Calculated properties

DFT (r2SCAN) run on Ba2UO5 [C2/c] finished: 5p-projected electron count per Ba site in the occupied bands = 5.9, Ba 5p-band center vs. VBM (occupied states) = -10.51 eV, 6d-projected electron count per U site in the occupied bands = 1.8, U 6d-band center vs. VBM (occupied states) = -2.78 eV, 5f-projected electron count per U site in the occupied bands = 2.5, U 5f-band center vs. VBM (occupied states) = -1.54 eV
r²SCAN+rVV10 run on C15H13ClN2O2S [P-1] finished: 2p-projected electron count per C site in the occupied bands = 2.6, C 2p-band center vs. VBM (occupied states) = -5.25 eV, 1s-projected electron count per H site in the occupied bands = 0.6, H 1s-band center vs. VBM (occupied states) = -6.17 eV, 2p-projected electron count per O site in the occupied bands = 4.4, O 2p-band center vs. VBM (occupied states) = -4.36 eV